DFT results

Calculations on Lu5Ir2 (C2/c) with DFT (r2SCAN) yield a unit cell volume of 675.7 Å³ and a number of atoms in the cell of 28.